Computed values

Formula & Symmetry & Case & Functional & Remark & Result \\
\hline
wurtzite BeO & - & F(O)–H(i) pair & PBE0 & some electrons of F_O–H_i(-4) may be the host's own; F_O–H_i(-4) may not be converged; some electrons of F_O(-3) may be the host's own & binding energy Eb for F(O)^{3-} + H(i)^{-} ⇌ (F(O)–H(i))^{4-} (positive means attraction) -0.13 eV \\
As1 Ga1 & - & B(Ga)–Be(Ga) pair & r²SCAN & - & binding energy Eb for B(Ga)^{0} + Be(Ga)^{-} ⇌ (B(Ga)–Be(Ga))^{-} (positive means attraction) -0.04 eV \\
Ga1 N1 & - & C(N)–Si(Ga) pair & HSE06 & - & binding energy Eb for Fermi level in the middle of the gap (positive means attraction) 0.76 eV; binding energy Eb for Fermi level at the conduction band minimum (positive means attraction) 0.76 eV; binding energy Eb for neutral pair from neutral constituents (positive means attraction) 3.17 eV \\
diamond cubic Si & Fd-3m & Sn on Si's site next to interstitial N & HSE06 & - & binding energy Eb for Sn(Si)^{0} + N(i)^{+} ⇌ (Sn(Si)–N(i))^{+} (positive means attraction) 0.52 eV; binding energy Eb for Sn(Si)^{0} + N(i)^{0} ⇌ (Sn(Si)–N(i))^{0} (positive means attraction) 0.40 eV; binding energy Eb for Sn(Si)^{0} + N(i)^{-} ⇌ (Sn(Si)–N(i))^{-} (positive means attraction) 0.21 eV \\
Ca1 F2 & Fm-3m & O(F)–V(Ca) pair & HSE06 & O_F–v_Ca(-3) may not be converged; O_F–v_Ca can rearrange into a lower defect & binding energy Eb for Fermi level at the conduction band minimum (positive means attraction) -1.77 eV \\
monoclinic ZrO2 & - & N(O)–H(i) pair & r²SCAN & N_O–H_i(+6) may not be converged & binding energy Eb for N(O)^{5+} + H(i)^{+} ⇌ (N(O)–H(i))^{6+} (positive means attraction) -0.59 eV \\
In1 P1 & - & S(P)–S(P) pair & r²SCAN & - & binding energy Eb for S(P)^{+} + S(P)^{+} ⇌ (S(P)–S(P))^{2+} (positive means attraction) -0.28 eV \\
zinc-blende SiGe & F-43m & As on Si's site next to a vacancy of Si, an ordered alloy & HSE06 & As_Si–v_Si(+1) can rearrange into a lower defect & binding energy Eb for As(Si)^{+} + V(Si)^{0} ⇌ (As(Si)–V(Si))^{+} (positive means attraction) 0.14 eV \\
α-quartz SiO2 & P3221 & Mg(Si)–S(O) pair & HSE06 & - & binding energy Eb for Mg(Si)^{-} + S(O)^{0} ⇌ (Mg(Si)–S(O))^{-} (positive means attraction) 2.10 eV; binding energy Eb for Mg(Si)^{2-} + S(O)^{0} ⇌ (Mg(Si)–S(O))^{2-} (positive means attraction) 0.71 eV \\
alpha-Al2O3 & R-3c & C on Al's site next to interstitial H & HSE06 & the host may rearrange around C_Al–H_i(-3); the host may rearrange around C_Al(-2) & binding energy Eb for C(Al)^{2-} + H(i)^{-} ⇌ (C(Al)–H(i))^{3-} (positive means attraction) 3.42 eV \\
rutile SnO2 & P42/mnm & Ta on Sn's site next to a vacancy of Sn & r²SCAN & Ta_Sn–v_Sn can rearrange into a lower defect; v_Sn(-4) may not be converged; v_Sn can rearrange into a lower defect & binding energy Eb for Ta(Sn)^{+} + V(Sn)^{4-} ⇌ (Ta(Sn)–V(Sn))^{3-} (positive means attraction) 2.98 eV \\
sinoite (Si2N2O) & - & O(N)–V(Si) pair & HSE06 & O_N–v_Si can rearrange into a lower defect; v_Si can rearrange into a lower defect & binding energy Eb for O(N)^{+} + V(Si)^{0} ⇌ (O(N)–V(Si))^{+} (positive means attraction) 1.75 eV; binding energy Eb for O(N)^{+} + V(Si)^{-} ⇌ (O(N)–V(Si))^{0} (positive means attraction) 3.29 eV \\
α-quartz GeO2 & P3121 & F(O)–V(O) pair & HSE06 & - & binding energy Eb for Fermi level in the middle of the gap (positive means attraction) 0.37 eV; binding energy Eb for Fermi level at the conduction band minimum (positive means attraction) 0.59 eV; binding energy Eb for neutral pair from neutral constituents (positive means attraction) 0.71 eV \\
β-Si3N4 & - & P(Si)–P(Si) pair & HSE06 & P_Si–P_Si(-6) may not be converged; some electrons of P_Si–P_Si(-6) may be the host's own; some electrons of P_Si(-3) may be the host's own & binding energy Eb for P(Si)^{3-} + P(Si)^{3-} ⇌ (P(Si)–P(Si))^{6-} (positive means attraction) -1.69 eV \\
Hf1 O2 & Pca21 & Si(Hf)–Y(Hf) pair & PBE0 & the host may rearrange around Si_Hf–Y_Hf(+2); the host may rearrange around Y_Hf(+1) & binding energy Eb for Si(Hf)^{+} + Y(Hf)^{+} ⇌ (Si(Hf)–Y(Hf))^{2+} (positive means attraction) 0.48 eV \\
Hf1 O4 Zr1 & Pc & Mg(Hf)–W(Hf) pair, an ordered alloy & PBE0 & - & binding energy Eb for Mg(Hf)^{-} + W(Hf)^{2+} ⇌ (Mg(Hf)–W(Hf))^{+} (positive means attraction) 0.63 eV; binding energy Eb for Mg(Hf)^{2-} + W(Hf)^{2+} ⇌ (Mg(Hf)–W(Hf))^{0} (positive means attraction) 0.87 eV; binding energy Eb for Mg(Hf)^{2-} + W(Hf)^{+} ⇌ (Mg(Hf)–W(Hf))^{-} (positive means attraction) 0.49 eV; binding energy Eb for Mg(Hf)^{2-} + W(Hf)^{0} ⇌ (Mg(Hf)–W(Hf))^{2-} (positive means attraction) 0.06 eV; binding energy Eb for Mg(Hf)^{2-} + W(Hf)^{-} ⇌ (Mg(Hf)–W(Hf))^{3-} (positive means attraction) -0.14 eV \\
zinc-blende ZnS & - & Na(Zn)–V(Zn) pair & HSE06 & Na_Zn–v_Zn can rearrange into a lower defect & binding energy Eb for Na(Zn)^{-} + V(Zn)^{0} ⇌ (Na(Zn)–V(Zn))^{-} (positive means attraction) 0.93 eV; binding energy Eb for Na(Zn)^{-} + V(Zn)^{2-} ⇌ (Na(Zn)–V(Zn))^{3-} (positive means attraction) -0.92 eV \\
anatase TiO2 & - & Y(Ti)–V(O) pair & r²SCAN & - & binding energy Eb for Y(Ti)^{0} + V(O)^{2+} ⇌ (Y(Ti)–V(O))^{2+} (positive means attraction) 0.07 eV \\
wurtzite AlN & P63mc & Ga on Al's site next to Ga on Al's site & HSE06 & - & binding energy Eb for Ga(Al)^{0} + Ga(Al)^{0} ⇌ (Ga(Al)–Ga(Al))^{0} (positive means attraction) -0.01 eV \\
molybdenite (MoS2) & P63/mmc & Cl(S)–Se(S) pair & HSE06 & Cl_S–Se_S(0) has its parts in two layers & binding energy Eb for Fermi level at the conduction band minimum (positive means attraction) -0.01 eV; binding energy Eb for neutral pair from neutral constituents (positive means attraction) -0.01 eV \\
bixbyite In2O3 & - & V(In)–H(i) pair & HSE06 & the host may rearrange around v_In–H_i(+2); the host may rearrange around v_In(+1) & binding energy Eb for V(In)^{+} + H(i)^{+} ⇌ (V(In)–H(i))^{2+} (positive means attraction) 1.03 eV \\
rhombohedral LaAlO3 & R-3c & Si(Al)–V(La) pair & r²SCAN & - & binding energy Eb for Si(Al)^{+} + V(La)^{3-} ⇌ (Si(Al)–V(La))^{2-} (positive means attraction) 0.39 eV \\
InGaZnO4 & P2/m & Al on Ga's site next to a vacancy of In, an ordered alloy & r²SCAN & the host may rearrange around Al_Ga–v_In(0); Al_Ga–v_In can rearrange into a lower defect; the host may rearrange around v_In(0) & binding energy Eb for Al(Ga)^{0} + V(In)^{0} ⇌ (Al(Ga)–V(In))^{0} (positive means attraction) 0.04 eV \\
beta-Ga2O3 & C2/m & Ge on Ga's site next to Zn on Ga's site & PBE0 & - & binding energy Eb for Ge(Ga)^{+} + Zn(Ga)^{+} ⇌ (Ge(Ga)–Zn(Ga))^{2+} (positive means attraction) -0.14 eV; binding energy Eb for Ge(Ga)^{+} + Zn(Ga)^{0} ⇌ (Ge(Ga)–Zn(Ga))^{+} (positive means attraction) 0.24 eV; binding energy Eb for Ge(Ga)^{+} + Zn(Ga)^{-} ⇌ (Ge(Ga)–Zn(Ga))^{0} (positive means attraction) 0.51 eV \\
A-La2O3 & - & N(O)–H(i) pair & r²SCAN & the host may rearrange around N_O–H_i(+2); the host may rearrange around N_O(+1) & binding energy Eb for N(O)^{+} + H(i)^{+} ⇌ (N(O)–H(i))^{2+} (positive means attraction) 0.53 eV \\
cubic diamond (C) & - & Al(C)–Ge(C) pair & HSE06 & - & binding energy Eb for Fermi level at the valence band maximum (positive means attraction) 1.62 eV; binding energy Eb for Fermi level in the middle of the gap (positive means attraction) -2.59 eV; binding energy Eb for Fermi level at the conduction band minimum (positive means attraction) -3.01 eV; binding energy Eb for neutral pair from neutral constituents (positive means attraction) -0.81 eV \\
zinc-blende SiC & - & N(C)–V(Si) pair & HSE06 & v_Si can rearrange into a lower defect & binding energy Eb for N(C)^{+} + V(Si)^{0} ⇌ (N(C)–V(Si))^{+} (positive means attraction) 0.46 eV; binding energy Eb for N(C)^{+} + V(Si)^{-} ⇌ (N(C)–V(Si))^{0} (positive means attraction) 1.76 eV; binding energy Eb for N(C)^{+} + V(Si)^{-} + e⁻ ⇌ (N(C)–V(Si))^{-} (positive means attraction) 2.39 eV \\
cubic Y2O3 & Ia-3 & Zr on Y's site next to a vacancy of Y & PBE0 & - & binding energy Eb for Zr(Y)^{+} + V(Y)^{3-} ⇌ (Zr(Y)–V(Y))^{2-} (positive means attraction) 1.07 eV \\
Hf1 O4 Si1 & I41/amd & F(O)–V(Hf) pair & r²SCAN & v_Hf(-4) may not be converged & binding energy Eb for F(O)^{+} + V(Hf)^{4-} ⇌ (F(O)–V(Hf))^{3-} (positive means attraction) 2.48 eV \\
Se1 Zn1 & - & Li(Zn)–N(Se) pair & r²SCAN & - & binding energy Eb for Li(Zn)^{-} + N(Se)^{-} ⇌ (Li(Zn)–N(Se))^{2-} (positive means attraction) -0.58 eV \\
CuAu-I ordered InGaAs2 & - & C(As)–Zn(Ga) pair, an ordered alloy & HSE06 & - & binding energy Eb for Fermi level at the valence band maximum (positive means attraction) -0.40 eV; binding energy Eb for Fermi level in the middle of the gap (positive means attraction) -0.40 eV; binding energy Eb for Fermi level at the conduction band minimum (positive means attraction) -0.40 eV; binding energy Eb for neutral pair from neutral constituents (positive means attraction) -0.40 eV \\
h-BN & P63/mmc & B on N's site next to a vacancy of N & HSE06 & B_N(+1) may not be converged & binding energy Eb for Fermi level at the valence band maximum (positive means attraction) 0.23 eV \\